Calculated properties

compound	space group	functional	result
BaSrZrTiO6	#216	r2SCAN meta-GGA	unit-cell volume 535.8 Å³; number of atoms in the cell 40; volume per atom 13.40 Å³
barium strontium cobalt oxide (BaSr2CoO5)	#140	r2SCAN+U	unit-cell volume (Z = 4) 553.0 Å³
Zn2PCl	#156	PET-OMat-S+D3(BJ) (machine-learned potential)	unit-cell volume 88.58 Å³; number of formula units Z 1; volume per atom 22.14 Å³
zirconium titanium nitride (ZrTi5N6)	#12	GFN1-xTB (tight binding)	unit-cell volume 222.4 Å³; number of formula units Z 2
Ti5FeCo4 intermetallic	#123	r2SCAN meta-GGA	unit-cell volume (Z = 1) 133.1 Å³
NaNbO2	P63/mmc	PET-MAD-S 1.6 (machine-learned potential)	unit-cell volume 87.58 Å³; number of formula units Z 2
Ba2Cu2NiO2Se2	I4/mmm	SevenNet-l3i5 (machine-learned potential)	unit-cell volume (Z = 2) 341.0 Å³; volume per atom 18.95 Å³
thorium oxide selenide	#129	LAK	unit-cell volume (6 atoms) 119.7 Å³
gold tin antimonide (AuSn8Sb)	#21	PET-OMat-S (machine-learned potential)	unit-cell volume (Z = 2) 564.7 Å³; volume per atom 28.23 Å³
WMo6 intermetallic	#12	r2SCAN meta-GGA	unit-cell volume 220.4 Å³; number of atoms in the cell 14; volume per atom 15.74 Å³
K2CrS2F4	#12	r2SCAN+rVV10	unit-cell volume (Z = 4) 640.8 Å³
magnesium beryllium nickel sulfide (Mg5BeNiS8)	#71	r2SCAN+rVV10	unit-cell volume 517.6 Å³; number of formula units Z 2; volume per atom 17.25 Å³
NiZr2N2	I4/mmm	GGA-PBEsol	unit-cell volume (Z = 2) 118.4 Å³
HfTiIr2Ni4Ge4	#107	optPBE-vdW	unit-cell volume 345.4 Å³; number of formula units Z 2; volume per atom 14.39 Å³
RbAg2Te2	P21/m	r2SCAN+rVV10	unit-cell volume (Z = 2) 285.0 Å³
TlGeI3	#63	GGA-PBE	unit-cell volume 767.1 Å³; number of atoms in the cell 20